HSE06+D3 predicts that C5H8Te3 [C2/c] has a length of lattice vector a of 11.90 Å, a cell length b of 8.664 Å, a c lattice constant of 9.937 Å, a density ρ of 2.970 g/cm³, a mean NN distance of 1.327 Å and a β (conventional cell) of 100.2 deg.
HSE06+D3 gives InGaAl4Se6 [Cm] a length of lattice vector a of 17.50 Å, a cell length b of 3.770 Å, a c lattice constant of 9.973 Å, a density ρ of 4.020 g/cm³, a mean NN distance of 2.449 Å and a β (conventional cell) of 105.8 deg.